Calculated properties

- Hf2ZrSnSe8 (space group I-42m, tetragonal): r²SCAN unit-cell volume 579.8 Å³, number of formula units Z 2
- C4H10N2O (space group P21/c, monoclinic): r2SCAN+rVV10 unit-cell volume (68 atoms) 515.4 Å³
- ordered Ge0.75Si0.25 (space group C2/m, monoclinic): GFN1-xTB (tight binding) unit-cell volume 380.0 Å³, number of atoms in the cell 16
- Au2InScSe3S (space group P1, triclinic): LDA (remark: doubtful: it relaxed to a cell whose proportions differ from the given one's by over 8%) unit-cell volume (Z = 1) 178.2 Å³
- In2GeS4 (space group C2/m, monoclinic): r²SCAN unit-cell volume 313.7 Å³, number of atoms in the cell 14
- ZrNbN (space group P4/nmm): r²SCAN unit-cell volume 86.74 Å³, number of formula units Z 2
- AuTeO4 (space group Cmmm, orthorhombic): r2SCAN+rVV10 unit-cell volume 169.0 Å³, number of formula units Z 2
- HfPdPb (space group P4mm, tetragonal): r2SCAN+rVV10 unit-cell volume 392.9 Å³, number of formula units Z 6, volume per atom 21.83 Å³
- CsTlF2 (space group Amm2, orthorhombic): PET-MAD-S 1.6 (machine-learned potential) unit-cell volume 203.4 Å³, number of formula units Z 2
- T′-phase Eu2CuO4: r²SCAN unit-cell volume (Z = 2) 180.2 Å³
- K2Na3Cd5O5F5 (space group Pmm2, orthorhombic): r²SCAN unit-cell volume 276.0 Å³, number of atoms in the cell 20
- BaMgTe2 (space group P21/c, monoclinic): r2SCAN+rVV10 unit-cell volume 588.2 Å³, number of atoms in the cell 16
- RbO3Br (space group R3m, rhombohedral): GGA-PBE unit-cell volume (hexagonal axes, 15 atoms) 295.7 Å³, volume per atom 19.72 Å³
- Pt7Cu (space group Fm-3m, cubic): LAK unit-cell volume 499.1 Å³, number of atoms in the cell 32
- ZnSiN2 (space group R3m, rhombohedral): GGA-PBEsol unit-cell volume (hexagonal axes) 125.4 Å³, number of atoms in the cell 12
- ZnSe (space group P4/nmm, tetragonal): MACE-MPA-0+D3(BJ) (machine-learned potential) unit-cell volume (4 atoms) 90.77 Å³
- IrRuCu2Al4 (space group P3m1): SOGGA unit-cell volume (8 atoms) 114.1 Å³, volume per atom 14.26 Å³
- W4Cu3 (space group Fmm2): GGA-PBE unit-cell volume 408.2 Å³, number of formula units Z 4, volume per atom 14.58 Å³
- C13H16O (space group Cc, monoclinic): r2SCAN+rVV10 unit-cell volume 978.0 Å³, number of formula units Z 4
- CaCoZn3 (space group Cmcm, orthorhombic): r²SCAN unit-cell volume (20 atoms) 339.0 Å³, volume per atom 16.95 Å³
- CuIr (space group P4/mmm): LDA unit-cell volume (Z = 1) 25.16 Å³, volume per atom 12.58 Å³
- BaSrSb6 (space group P4/mmm, tetragonal): GGA-PBE unit-cell volume 244.9 Å³, number of formula units Z 1
- ZrNH (space group P4/nmm, tetragonal): LDA unit-cell volume (Z = 2) 66.06 Å³, volume per atom 11.01 Å³
- ordered Mg0.5Hg0.5Se (space group I-42d, tetragonal): r2SCAN+rVV10 unit-cell volume 438.7 Å³, number of atoms in the cell 16, volume per atom 27.42 Å³